Computed values

compound	symmetry	functional	result
C1 Ge2 Mo2 Sc2	C2/m	r²SCAN	field gradient Vzz (C) -3.02 ×10²¹ V/m²; field gradient's asymmetry (C) 0.36
Ca1 Rh2 Sn2	I4/mmm	r²SCAN	field gradient Vzz (Ca) -1.59 ×10²¹ V/m²; field gradient's asymmetry (Ca) 0.00; quadrupole coupling size (Ca) 1.57 MHz; highest NQR line (Ca) 0.337 MHz; field gradient Vzz (Rh) -0.52 ×10²¹ V/m²; field gradient's asymmetry (Rh) 0.00
Ge2 La2 Mg1	P4/mbm	r²SCAN	field gradient Vzz (La) 7.52 ×10²¹ V/m²; field gradient's asymmetry (La) 0.45; quadrupole coupling size (La) 37.5 MHz; highest NQR line (La) 7.86 MHz; field gradient Vzz (Mg) -0.26 ×10²¹ V/m²; field gradient's asymmetry (Mg) 0.00
B4 Co11 Pr3	P6/mmm	r²SCAN	field gradient Vzz (B) -0.11 ×10²¹ V/m²; field gradient's asymmetry (B) 0.00; quadrupole coupling size (B) 0.108 MHz; highest NQR line (B) 0.054 MHz